Calculations on rhombohedral BeCd₃TeSe₃ (R3m, No. 160) with MACE-MPA-0+D3(BJ) (machine-learned potential) yield a unit cell volume (hexagonal axes, Z = 3) of 637.5 Å³. With r²SCAN, we obtain for ScNi2B2 (I4/mmm) a unit cell volume (Z = 2) of 101.0 Å³. Calculations on monoclinic Hg₂V₃F₁₂ (C2/m, No. 12) with r2SCAN+U yield a unit cell volume (Z = 2) of 869.7 Å³. With r²SCAN, we obtain for tetragonal Sc₂Rh₄Cu₂B (I4/mmm, No. 139) a unit cell volume of 244.7 Å³, a number of formula units Z of 2 and a volume per atom of 13.60 Å³. Calculations on NiTa2Ge2 (C2/m) with SevenNet-l3i5 (machine-learned potential) yield a unit cell volume of 308.1 Å³ and a number of atoms in the cell of 20. With GFN1-xTB (tight binding), we obtain for cubic SiSn (Pm3̄m, No. 221) a unit cell volume of 34.39 Å³ and a number of formula units Z of 1. With r²SCAN, we obtain for orthorhombic Hf₂Sn (Pnma, No. 62) a unit cell volume of 258.0 Å³, a number of atoms in the cell of 12 and a volume per atom of 21.50 Å³. Calculations on rhombohedral Ba₂SrV₂O₈ (R3m, No. 160) with PBE+U yield a unit cell volume (hexagonal axes) of 617.8 Å³ and a number of atoms in the cell of 39. Calculations on trigonal Ba₅Nb₄O₁₅ (P3̄m1, No. 164) with rVV10 yield a unit cell volume (24 atoms) of 353.8 Å³. With PET-OMat-S (machine-learned potential), we obtain for CdSiN2 (I-42d) a unit cell volume of 194.0 Å³, a number of formula units Z of 4 and a volume per atom of 12.12 Å³. With GGA-PBEsol, we obtain for rhombohedral GeSiC₂ (R3m, No. 160) a unit cell volume (hexagonal axes) of 140.1 Å³ and a number of formula units Z of 3. With r²SCAN, we obtain for stannite Ag₂CdGeSe₄ a unit cell volume of 423.2 Å³ and a number of formula units Z of 2. With PET-OMAD-S (machine-learned potential), we obtain for monoclinic Cd₅HgS₃Te₂Se (Cm, No. 8) a unit cell volume (24 atoms) of 679.0 Å³ and a volume per atom of 28.29 Å³. With optB88-vdW, we obtain for orthorhombic Y₂Mn₄SnSi₃ (Amm2, No. 38) a unit cell volume of 336.3 Å³ and a number of formula units Z of 2. With PET-MAD-S 1.6 (machine-learned potential), we obtain for Cs4SeTe (P4/mmm) a unit cell volume of 328.2 Å³ and a number of atoms in the cell of 6. With DFT-LDA, we obtain for osbornite (titanium mononitride) a unit cell volume of 72.60 Å³ and a number of atoms in the cell of 8. With GGA-PBEsol, we obtain for orthorhombic ZrNi₅Pt₃ (Imm2, No. 44) a unit cell volume of 234.5 Å³ and a number of formula units Z of 2. Calculations on tetragonal MgZn₄S₃Se₂ (I4̄m2, No. 119) with PET-OMat-S (machine-learned potential) yield a unit cell volume (20 atoms) of 442.1 Å³ and a volume per atom of 22.10 Å³. Calculations on monoclinic Rb₃CuO₂ (P2₁/c, No. 14) with r²SCAN yield a unit cell volume of 566.9 Å³, a number of atoms in the cell of 24 and a volume per atom of 23.62 Å³. Calculations on fcc metallic rhodium with GGA-PBEsol yield a unit cell volume (4 atoms) of 54.53 Å³. With PET-OMat-S (machine-learned potential), we obtain for cubic Mo₂RuNiSi₂ (F4̄3m, No. 216) a unit cell volume (96 atoms) of 1481 Å³. With rev-vdW-DF2, we obtain for monoclinic TaHf₂SSe₅ (Cm, No. 8) a unit cell volume (Z = 2) of 417.3 Å³. With AM05, we obtain for BaPbO2 (R-3m) a unit cell volume (hexagonal axes) of 295.3 Å³ and a number of atoms in the cell of 12. Calculations on In4SbAs3 (Pmm2) with r²SCAN yield a unit cell volume of 240.8 Å³ and a number of atoms in the cell of 8.